compound; symmetry; functional; result
Fe₂Nb₂Y; I4/mmm; DFT-r2SCAN; "ε_2^inter(0.5 eV) 48; ε_2^inter(0.75 eV) 44; ε_2^inter(1 eV) 36; ε_2^inter(1.25 eV) 32; ε_2^inter(1.5 eV) 29; ε_2^inter(2 eV) 25"
RhTi₆Sb₂; P6̄2m; DFT-r2SCAN; "ε_2^inter(3 eV) 17; ε_2^inter(5 eV) 10"
IrNdGe; Pnma; DFT-r2SCAN; "ε_2^inter(0.5 eV) 69; ε_2^inter(0.75 eV) 55; ε_2^inter(1 eV) 41; ε_2^inter(1.25 eV) 29; ε_2^inter(1.5 eV) 14; ε_2^inter(2 eV) 14"
GaTaHf; Ima2; DFT-r2SCAN; "ε_2^inter(0.5 eV) 53; ε_2^inter(0.75 eV) 34; ε_2^inter(1 eV) 32; ε_2^inter(1.25 eV) 29; ε_2^inter(1.5 eV) 23; ε_2^inter(2 eV) 19"
Au₂Pd₃Mg; P6̄2m; DFT-r2SCAN; "ε_2^inter(0.5 eV) 46; ε_2^inter(0.75 eV) 43; ε_2^inter(1 eV) 31; ε_2^inter(1.25 eV) 22; ε_2^inter(1.5 eV) 19; ε_2^inter(2 eV) 16"
GaZn₂La; P6₃/mmc; DFT-r2SCAN; "ε_2^inter(0.5 eV) 24; ε_2^inter(0.75 eV) 37; ε_2^inter(1 eV) 39; ε_2^inter(1.25 eV) 47; ε_2^inter(1.5 eV) 44; ε_2^inter(2 eV) 22"
Pd₂Y₂Si₃; Cmcm; DFT-r2SCAN; "ε_2^inter(0.5 eV) 42; ε_2^inter(0.75 eV) 22; ε_2^inter(1 eV) 23; ε_2^inter(1.25 eV) 23; ε_2^inter(1.5 eV) 21; ε_2^inter(2 eV) 19"
AlZnAgCu; P4mm; DFT-r2SCAN; "ε_2^inter(0.5 eV) 42; ε_2^inter(0.75 eV) 33; ε_2^inter(1 eV) 12; ε_2^inter(1.25 eV) 17; ε_2^inter(1.5 eV) 27; ε_2^inter(2 eV) 26"
Ir2Si; Pnma; DFT-r2SCAN; "ε_2^inter(3 eV) 18; ε_2^inter(5 eV) 11"
Zn₁₅Pt₂Sr₂; R3̄m; DFT-r2SCAN; "ε_2^inter(0.5 eV) 155; ε_2^inter(0.75 eV) 95; ε_2^inter(1 eV) 63; ε_2^inter(1.25 eV) 39; ε_2^inter(1.5 eV) 26; ε_2^inter(2 eV) 17"
Ag₉Pd₂La₃; Immm; DFT-r2SCAN; "ε_2^inter(0.5 eV) 86; ε_2^inter(0.75 eV) 53; ε_2^inter(1 eV) 39; ε_2^inter(1.25 eV) 28; ε_2^inter(1.5 eV) 17; ε_2^inter(2 eV) 11"
CsCePdS3; P21/m; r2SCAN+rVV10; "ε_2^inter(3 eV) 3.6; ε_2^inter(5 eV) 3.0"
Y4Pd3Si; Pmm2; DFT-r2SCAN; "ε_2^inter(0.5 eV) 45; ε_2^inter(0.75 eV) 37; ε_2^inter(1 eV) 38; ε_2^inter(1.25 eV) 27; ε_2^inter(1.5 eV) 21; ε_2^inter(2 eV) 15"
Zn₂Ag₂MgSr; P3̄m1; DFT-r2SCAN; "ε_2^inter(0.5 eV) 33; ε_2^inter(0.75 eV) 19; ε_2^inter(1 eV) 22; ε_2^inter(1.25 eV) 24; ε_2^inter(1.5 eV) 14; ε_2^inter(2 eV) 9.2"
Mn₂Te₂Se; R3̄m; r2SCAN+rVV10; "ε_2^inter(0.5 eV) 34; ε_2^inter(0.75 eV) 32; ε_2^inter(1 eV) 20; ε_2^inter(1.25 eV) 21; ε_2^inter(1.5 eV) 16; ε_2^inter(2 eV) 9.9"
Pd₉Ta₂Mg; P4/mmm; DFT-r2SCAN; "ε_2^inter(0.5 eV) 17; ε_2^inter(0.75 eV) 19; ε_2^inter(1 eV) 22; ε_2^inter(1.25 eV) 27; ε_2^inter(1.5 eV) 44; ε_2^inter(2 eV) 39"